First-principles data

strontium zinc oxide (Sr2Zn3O5) (Immm, No. 71) by r2SCAN -> nearest-neighbour Zn–O distance 1.94 angstrom, nearest-neighbour Sr–O distance 2.58 angstrom
SrNiO3 (Pm-3m) by r²SCAN+U -> nearest-neighbour Ni–O distance 1.92 angstrom, nearest-neighbour Sr–O distance 2.71 angstrom
cesium sodium rhenium sulfide (CsNaReS4) (P21/m, No. 11) by r²SCAN+rVV10 -> nearest-neighbour Re–S distance 2.16 angstrom, nearest-neighbour Na–S distance 2.83 angstrom, nearest-neighbour Cs–S distance 3.39 angstrom
C17H15BrO4 (Pc, No. 7) by r²SCAN+rVV10 -> nearest-neighbour C–H distance 1.08 angstrom, nearest-neighbour C–O distance 1.21 angstrom, distance between nearest carbon atoms 1.38 angstrom, nearest-neighbour C–Br distance 1.89 angstrom
VCl2·2H2O (C2/m, No. 12) by r²SCAN+U+rVV10 -> nearest-neighbour O–H distance 0.97 angstrom, nearest-neighbour V–O distance 2.11 angstrom, nearest-neighbour H–Cl distance 2.22 angstrom
hafnium copper phosphide (Hf4CuP) (P4/mcc, No. 124) by r2SCAN -> distance between nearest copper atoms 2.61 angstrom, distance between nearest phosphorus atoms 2.61 angstrom, nearest-neighbour Hf–P distance 2.74 angstrom
silver bismuth nickel fluoride (AgBiNiF6) (P-31c, No. 163) by r²SCAN+U -> nearest-neighbour Ni–F distance 2.01 angstrom, nearest-neighbour Bi–F distance 2.28 angstrom, nearest-neighbour Ag–F distance 2.46 angstrom
lanthanum titanium rhodium germanide (La2TiRh3Ge4) (P-4m2, No. 115) by r2SCAN -> nearest-neighbour Rh–Ge distance 2.48 angstrom, nearest-neighbour Ti–Ge distance 2.60 angstrom, nearest-neighbour La–Ge distance 3.26 angstrom
barium europium zinc oxide (BaEu2ZnO5) (Pnma, No. 62) by r2SCAN -> nearest-neighbour Zn–O distance 1.98 angstrom, nearest-neighbour Eu–O distance 2.33 angstrom, nearest-neighbour Ba–O distance 2.67 angstrom
delafossite YCuO2 (R-3m) by r2SCAN -> nearest-neighbour Cu–O distance 1.81 angstrom, nearest-neighbour Y–O distance 2.28 angstrom
cesium beryllium vanadium sulfide (Cs2BeVS4) (Fddd, No. 70) by r²SCAN+rVV10 -> nearest-neighbour Be–S distance 2.13 angstrom, nearest-neighbour V–S distance 2.20 angstrom, nearest-neighbour Cs–S distance 3.54 angstrom
HfTiPd (P4/mmm) by r2SCAN -> nearest-neighbour Ti–Pd distance 2.75 angstrom, nearest-neighbour Hf–Pd distance 2.88 angstrom
Li-V-Rh-Ga compound LiVRhGa (F-43m, No. 216) by r2SCAN -> nearest-neighbour Li–Ga distance 2.56 angstrom, nearest-neighbour Li–V distance 2.56 angstrom, nearest-neighbour V–Rh distance 2.56 angstrom
Fe2Te4O11 (P21/c, No. 14) by r²SCAN+U -> nearest-neighbour Te–O distance 1.86 angstrom, nearest-neighbour Fe–O distance 1.87 angstrom
thallium calcium bromide (TlCaBr3) (Cmcm, No. 63) by r²SCAN+rVV10 -> nearest-neighbour Ca–Br distance 2.85 angstrom, nearest-neighbour Tl–Br distance 3.26 angstrom
potassium chromium plutonium sulfide (K3CrPu3S8) (R-3m, No. 166) by r²SCAN+rVV10 -> nearest-neighbour Cr–S distance 2.50 angstrom, nearest-neighbour Pu–S distance 2.75 angstrom, nearest-neighbour K–S distance 3.13 angstrom